Calculated properties

## K2NiF6 (Fm-3m)
PBEsol+U results
unit cell volume: 526.0 Å³
number of formula units Z: 4

## CdZnSe2 (No. 26)
PET-OMat-S (machine-learned potential) results
unit cell volume: 213.0 Å³
number of formula units Z: 2

## rhodium silicide (RhSi) (No. 14)
DFT-PBEsol results
cell volume V (8 atoms): 103.8 Å³
volume per atom: 12.98 Å³

## ZnTi6N4 (No. 63)
revTPSS results
unit cell volume (44 atoms): 492.4 Å³

## K4PbCl6 (No. 167)
r2SCAN+rVV10 results
volume of the conventional unit cell (hexagonal axes, Z = 6): 1971 Å³

## Ba3MgTaNbO9 (No. 156)
DFT-r2SCAN results
unit cell volume: 205.7 Å³
number of formula units Z: 1

## Sr2Pb2Ge2Sb3As (No. 8)
DFT-PBEsol results
unit cell volume (20 atoms): 587.9 Å³

## Ca2PdZn2 (No. 15)
DFT-r2SCAN results
cell volume (Z = 4): 440.6 Å³

## BeCd4Te5 (No. 44)
SevenNet-l3i5 (machine-learned potential) results
cell volume V (20 atoms): 668.9 Å³

## tetragonal dimanganese antimonide
DFT-r2SCAN results
unit cell volume (Z = 2): 113.0 Å³

## MgZr3Ir2NiZn2 (No. 38)
HSE03+SOC results
conventional cell volume (Z = 2): 307.3 Å³

## Zn4SnGe3N8 (No. 1)
PET-MAD-S 1.6 (machine-learned potential) results
volume of the conventional unit cell: 189.8 Å³
number of formula units Z: 1
volume per atom: 11.86 Å³